According to PBEsol, B2NP [P3m1] (+2.4% uniaxial strain along [1-100]) has a lattice parameter a of 2.924 Å, a unit-cell edge length c of 4.845 Å, a crystal density of 3.128 g/cm³, an average distance from each atom to its closest neighbor of 1.687 Å, a min. P–1NN distance of 1.851 Å and a longest P bond length in the first coordination shell of 1.971 Å.
At the phonons at Γ and the response to a field (r²SCAN+rVV10) level, CdZnTe2 [P-4m2] (temperature: 300, bands: hse06, carriers: electrons, doping: 19) shows a zero-frequency dielectric constant ε(0) given to AMSET of 10.5 and an effective polar optical phonon energy of 22 meV.
At the WC level, monoclinic TaW3 [P2/m] (in the W3Mo lattice) shows a N(E) within ~0.2 eV of EF of 0.348 states/eV per atom and a mean carrier speed at the Fermi energy of 7.873 10⁵ m/s.
At the MACE-MPA-0 (machine-learned potential) level, tetragonal AgCo2Ta [P4/mmm] (remark: without LO-TO splitting) shows a highest-frequency Γ mode without LO–TO splitting of 237 cm^-1.